According to r²SCAN, Hf$_{6}$RhIr$_{5}$ (space group No. 12) has a field gradient Vzz (Rh) of -10.7 ×10²¹ V/m² and a field gradient's asymmetry (Rh) of 0.19.
According to r2SCAN shifted to the HSE06 gap, LaScTeO$_{6}$ (space group No. 163) has an onset of direct absorption at 1 per μm of 5.62 eV, a calculated onset above band gap of 0.31 eV, an onset of direct absorption at 10 per μm of 5.88 eV, a direct absorption at 589 nm of 0.00 per μm and an efficiency of an ideal solar cell 0.5 μm thick by direct absorption of 0.0 %.
According to r2SCAN with HSE06 band edges, $\mathrm{C_{P}}$ in CaAgP (space group No. 189) (site 1a at 0 0 0) has a transition level above valence band (0/-1) of 0.02 eV and a transition level below conduction band (0/-1) of 0.13 eV.
At the r2SCAN+U level, NiPtF$_{6}$ (space group No. 148) shows a mean on site force constant (Ni) of 219 N/m, a mean on site force constant (Pt) of 828 N/m and a mean on site force constant (F) of 170 N/m.
According to HSE, Na4MnGe2Se6 (space group C2) has a calculated least direct gap of 2.74 eV.
At the r2SCAN+rVV10 level, Sr(111) on a SrO-terminated SrTiO$_{3}$(001) substrate (remark: this method failed its lab check) shows a work of separation of 0.89 J/m², a work of adhesion (at most twice the metal's surface energy) of 0.86 J/m² and a contact angle of 0 degrees.
At the r2SCAN+U level, Sr$_{3}$FeSbO$_{7}$ (space group No. 107) shows an electron mass (in the ab plane) of 0.53 m_e and an electron mass (along c) of 1.3 m_e.
At the r2SCAN+rVV10 level, NbTe$_{5}$ (space group No. 63) shows a field gradient Vzz (Nb) of -2.89 ×10²¹ V/m², a field gradient's asymmetry (Nb) of 0.16, a quadrupole coupling size (Nb) of 22.3 MHz and a highest NQR line (Nb) of 3.71 MHz.
At the MS2 level, Rb$_{3}$Nb$_{2}$AsSe$_{11}$ (space group No. 9) shows an energy of formation of -0.80 eV/atom.
According to MACE-MPA-0 (machine-learned potential), $\mathrm{Co_{Pd}}$ in PtPdNi$_{6}$ (space group No. 123) (1 in 4) has a substitution energy of -0.11 eV.
According to r2SCAN+rVV10, C$_{16}$H$_{22}$Cl$_{2}$N$_{2}$O$_{6}$PdS$_{2}$ (space group No. 2) has an electron density of states mass of 12 m_e, an effective density of conduction states at 300 K of 1.1e+21 per cm³, a distance to the next conduction band of 0.00 eV, a hole mass of 26 m_e, a hole density of states mass of 11 m_e and an effective density of valence states at 300 K of 9.2e+20 per cm³.
At the r2SCAN+rVV10 level, Sb$_{2}$Si$_{3}$S$_{6}$ (space group No. 2) shows an energy of formation of -0.59 eV/atom.
At the MGGAC level, Co6N (space group P-31m) (no spin) shows a density of states within about 0.2 eV of the Fermi level of 2.129 states/eV per atom.
At the r2SCAN+rVV10 level, ZnIn$_{2}$Te$_{4}$ (space group No. 111) shows an elastic constant (C11) of 49.1 GPa, an elastic constant (C12) of 26.5 GPa, an elastic constant (C13) of 27.7 GPa, an elastic constant (C33) of 49.6 GPa, an elastic constant (C44) of 25.9 GPa and an elastic constant (C66) of 24.9 GPa.
At the r²SCAN level, Li$_{2}$AgBiCl$_{6}$ (space group No. 146) (remark: without LO-TO splitting) shows a top optical phonon of 264 cm-1.
At the r2SCAN+rVV10 level, ZnInAsTe (space group R3m) shows a highest mode slope of 5.8 cm-1/GPa, a highest mode Gruneisen parameter of 1.39, a least Gruneisen parameter of modes from 50 cm-1 of 0.8 and a bulk modulus of 56 GPa.
According to GGA-PBEsol, HfSn$_{3}$S$_{7}$Se (space group No. 160) (-0.8% biaxial strain in the (0001) plane) has a mean electron mass of 0.40 m_e.
At the HSE06 with spin–orbit coupling level, hole transport in Cd$_{3}$Te$_{2}$Se (space group No. 9) shows a Seebeck coefficient at 300 K (doping 1e+18 per cm³) of 466 μV/K, a Seebeck coefficient at 300 K (doping 1e+19 per cm³) of 277 μV/K, a Seebeck coefficient at 300 K (doping 1e+20 per cm³) of 118 μV/K and a Seebeck coefficient at 300 K (doping 1e+21 per cm³) of 34 μV/K.
According to HSE, BiMg2CrO6 (space group Cmcm) has a sizes of the largest moments within atomic spheres (Cr) of 0.77 μB.
At the r²SCAN level, VNiAl$_{2}$ (space group No. 123) shows an interband ε2 (3 eV) of 15 and an interband ε2 (5 eV) of 9.2.
At the r2SCAN with HSE06 band edges level, $\mathrm{Va_{N}}$ in BaMg$_{3}$TiN$_{4}$ (space group No. 8) (site 2a at 0.62 0 0.37) (remark: further charges may be stable) shows a unpaired electrons (charge +3) of 0.00, a unpaired electrons (charge +2) of 1, a unpaired electrons (charge +1) of 0.00 and a unpaired electrons (charge 0) of 1.
According to HSE, $\mathrm{Yb_{Al}}$ in amorphous aluminum-nitrogen (50 at.% Al and 50 at.% N) (remark: this method missed its lab check in oxides; a learned potential made the glass; often inside a band) has a standard deviation over sites of the vertical level above valence band (charge 0 to -1) of 0.23 eV.
At the EV93 level, Cd$_{4}$SnTe$_{5}$ (space group No. 44) shows a calculated band gap of 1.33 eV.
According to r²SCAN, amorphous Co75Hf14B11 (remark: a learned potential made the glass) has a harmonic heat capacity (500 K) of 0.340 J/(g K) and a harmonic heat capacity (600 K) of 0.344 J/(g K).
At the r2SCAN with spin–orbit coupling level, CB electrons in BaLaMgSbO$_{6}$ (space group No. 216) (remark: The electrons are so heavy that they may hop rather than move in bands, which the calculation assumes) shows a Seebeck coefficient at 300 K (doping 1e+18 per cm³) of -938 μV/K, a Seebeck coefficient at 300 K (doping 1e+19 per cm³) of -739 μV/K, a Seebeck coefficient at 300 K (doping 1e+20 per cm³) of -541 μV/K and a Seebeck coefficient at 300 K (doping 1e+21 per cm³) of -341 μV/K.
At the HSE06 with spin–orbit coupling level, the interface of In$_{0.5625}$Ga$_{0.4375}$As$_{0.5}$Sb$_{0.5}$ with AlSb$_{0.9375}$As$_{0.0625}$, coherently strained to (001)-oriented GaSb shows an electron barrier from the first layer into the second of 0.998 eV, a hole barrier from the first layer into the second of 0.210 eV, a calculated first layer's gap of 0.293 eV and a calculated second layer's gap of 1.502 eV.
At the mBEEF level, MoWRu$_{6}$Ge$_{8}$ (space group No. 146) shows a density of states within about 0.4 eV of the Fermi level of 0.569 states/eV per atom.
At the the relaxation of a second structure type (r2SCAN) level, MgAuSb (space group F-43m) shows a calculated change of the functional's gap to the ZrBeSi-type form of 0.00 eV and a change of volume to the ZrBeSi-type form of -4.5 %.
According to r2SCAN with spin–orbit coupling, electrons in SrHgO2 (space group R-3m) has a Seebeck coefficient at 300 K (doping 1e+18 per cm³) of -445 μV/K, a Seebeck coefficient at 300 K (doping 1e+19 per cm³) of -252 μV/K, a Seebeck coefficient at 300 K (doping 1e+20 per cm³) of -100 μV/K and a Seebeck coefficient at 300 K (doping 1e+21 per cm³) of -70 μV/K.
At the r2SCAN with HSE06 band edges level, $\mathrm{Li_{Ca}}$ in Ca$_{3}$AlN$_{3}$ (space group No. 14) (site 4e at 0.35 0.72 0.8, in the growth that favours it most) (remark: further charges may be stable) shows a formation energy with Fermi level in mid gap of 0.39 eV.
According to r2SCAN+rVV10, Ga$_{2}$AlB$_{2}$Sb$_{5}$ (space group No. 160) (remark: doubtful: it includes the strain energy of another functional's geometry) has an energy of formation of 0.17 eV/atom.
At the HSE06 with spin-orbit coupling level, SiTe$_{2}$ (space group No. 122) shows a calculated band gap of 1.36 eV.